Simulation summary

[MACE-MPA-0 (machine-learned potential)] CsO₄RbY₂ (space group P6̄m2): conventional cell volume (8 atoms) = 146.7 Å³
[r2SCAN+rVV10] In₃RbS₄ (space group I422): conventional cell volume (Z = 2) = 411.5 Å³
[PET-OMat-S (machine-learned potential)] BiIn₂Ni₄Sn₅ (space group P4̄2m): conventional cell volume (12 atoms) = 252.4 Å³
[r²SCAN] LiNaO₆Ta₂ (space group R3): conventional cell volume (hexagonal axes, 30 atoms) = 359.9 Å³, volume per atom = 12.00 Å³
[r²SCAN] orthorhombic IrSi: conventional cell volume = 112.9 Å³, number of formula units Z = 4
[r²SCAN] MnSn₄Ti (space group P6₂22): conventional cell volume (18 atoms) = 392.8 Å³
[r2SCAN+rVV10] Tl2Ce2MnS6 (space group C2/m): conventional cell volume (22 atoms) = 596.2 Å³, volume per atom = 27.10 Å³
[LDA] Cu2TaN2Br (space group P-6m2): conventional cell volume = 75.21 Å³, number of formula units Z = 1
[r2SCAN+U] MoO₈TlW₂ (space group P3̄m1): conventional cell volume = 218.5 Å³, number of atoms in the cell = 12
[r²SCAN] Sc4GaSiO (space group Cmcm): conventional cell volume (28 atoms) = 508.2 Å³
[HSE06+D3] Mo₂SSe₂Te (space group Cm): conventional cell volume (12 atoms) = 251.8 Å³
[LAK] In₂MgS₄ (space group Imma): conventional cell volume (Z = 4) = 636.2 Å³
[r²SCAN] As₄Fe₅Li (space group C2/m): conventional cell volume = 283.2 Å³, number of formula units Z = 2
[r²SCAN] FeLa₂ (space group Pnma): conventional cell volume = 338.5 Å³, number of formula units Z = 4
[r2SCAN+D3(BJ)-ATM+SOC] CHf₃N₃Nb (space group P4/mmm): conventional cell volume = 91.99 Å³, number of formula units Z = 1, volume per atom = 11.50 Å³
[r²SCAN] AgTe₂Y (space group P4̄2₁m): conventional cell volume (8 atoms) = 239.5 Å³
[r²SCAN] fcc Sm: conventional cell volume = 135.5 Å³, number of atoms in the cell = 4, volume per atom = 33.88 Å³
[PBEsol] LaAgSeTe (space group R-3m): conventional cell volume (hexagonal axes) = 676.8 Å³, number of atoms in the cell = 24
[PET-OMAD-S (machine-learned potential)] HgS₅SeZn₅ (space group P3m1): conventional cell volume (Z = 1) = 248.1 Å³, volume per atom = 20.67 Å³
[r2SCAN+rVV10] Sb₄Sn₃Zn (space group R3m): conventional cell volume (hexagonal axes) = 848.2 Å³, number of formula units Z = 3
[HSE06+D3(BJ)] WZrMo2S8 (space group P-6m2): conventional cell volume (12 atoms) = 211.9 Å³
[r²SCAN] Ba₃O₇Sc₂ (space group I4/mmm): conventional cell volume (Z = 2) = 378.0 Å³
[BEEF-vdW] Cu₂MoTi (space group Imm2): conventional cell volume = 114.1 Å³, number of formula units Z = 2
[r²SCAN] N₃OSbZr₂ (space group P3̄m1): conventional cell volume (Z = 2) = 246.4 Å³, volume per atom = 17.60 Å³